1. AgAu7Ca2 (P-4m2): r2SCAN meta-GGA energy above hull 61 meV/atom, cohesive energy 3.55 eV/atom, states at Fermi level 0.40 per eV per atom, unenhanced Sommerfeld coefficient 9.4 mJ/(mol K²), density 12.27 g/cm³, formation energy with spin-orbit coupling -0.455 eV/atom
2. Pd5AuAs (P4/mmm): r2SCAN meta-GGA energy above hull 15 meV/atom, cohesive energy 4.08 eV/atom, states at Fermi level 0.43 per eV per atom, unenhanced Sommerfeld coefficient 7.00 mJ/(mol K²), density 11.91 g/cm³, formation energy with spin-orbit coupling -0.248 eV/atom